Calculated properties

| formula | symmetry | system | method | remark | result |
|---|---|---|---|---|---|
| Ta4SiC2As | P-6m2 | - | DFT-r2SCAN | - | states at Fermi level with spin-orbit coupling 0.23 per eV per atom |
| GaAl2Ge | R3m | - | DFT-r2SCAN | - | absorption of a small sphere in water (400 to 700 nm) 8.4 μm²/μm³; absorption of a small sphere in water (700 to 1350 nm) 3.6 μm²/μm³ |
| CuKS4Y2 | Cmcm | n-type conduction | r²SCAN + SOC | - | highest power factor over relaxation time (300 K) 6.1 ×10¹⁰ W/(m K² s); highest power factor over relaxation time (600 K) 16 ×10¹⁰ W/(m K² s); highest power factor over relaxation time (900 K) 26 ×10¹⁰ W/(m K² s) |
| K2PtTe2 | Immm | - | DFT-PBEsol | - | lowest optical phonon at the zone centre (negative if imaginary) 46.65 cm⁻¹; mean electronic relative permittivity 7.441; long-wavelength refractive index (mean over directions) 2.728 |
| Fd-3m C(100) on Cmce Bi2TeO6(010) | - | - | r²SCAN+rVV10 | - | shortest distance across 1.22 Å |
| CsNaYCl5 | C2/c | - | r²SCAN+rVV10 | - | quadrupole coupling size (Na) 2.00 MHz; highest NQR line (Na) 1.03 MHz; field gradient Vzz (Y) 3.94 ×10²¹ V/m²; field gradient's asymmetry (Y) 0.28 |
| As2BaCa2O8 | R-3 | - | DFT-HSE06 | - | static dielectric constant 14 |
| Sr2Al2SiO7 | P21 | - | DFT-r2SCAN | - | mean phonon frequency (Sr) 139 cm-1; mean phonon frequency (Al) 481 cm-1; mean phonon frequency (Si) 592 cm-1; mean phonon frequency (O) 480 cm-1 |
| BiLa4Se2Te | P2/m | - | r²SCAN+rVV10 | - | unscreened plasma energy of free electrons 2.91 eV; least unscreened plasma energy over polarisations 2.61 eV; lowest plasmon 10.93 eV; sunlight absorbed by an opaque piece 58 %; daylight through a 10 nm film 56 %; width of hyperbolic range 0.00 eV |
| CuTi2Zr | P4/mmm | - | DFT-r2SCAN | - | bulk modulus 116 GPa |
| O8PaPu2 | P1 | - | DFT-r2SCAN | - | formation energy -3.1 eV/atom |
| Br6InSnV | P312 | - | r²SCAN50 | - | calculated widest gap near the Fermi level 2.600 eV; largest spin moment on one atom 2.652 μB |
| Al5RhZr | P4/mmm | - | DFT-PBEsol | - | bulk modulus 121 GPa |
| Rh3Zn5 | I4/mmm | - | DFT-r2SCAN | - | interband ε2 (0.5 eV) 38; interband ε2 (0.75 eV) 28; interband ε2 (1 eV) 26; interband ε2 (1.25 eV) 26; interband ε2 (1.5 eV) 27; interband ε2 (2 eV) 17 |
| crystalline TiYN2/amorphous HfO2 gate stack, with 7 O/nm² at the interface | - | - | r²SCAN with HSE06 band edges | a learned potential made the glass; doubtful | hole barrier 4.45 eV |
| CoCuRh4Ti6 | I4/mmm | - | DFT-HSE06 | - | density of states within about 0.4 eV of the Fermi level 0.601 states/eV per atom; spin polarisation near the Fermi level 23.82 %; largest spin moment on one atom 1.900 μB |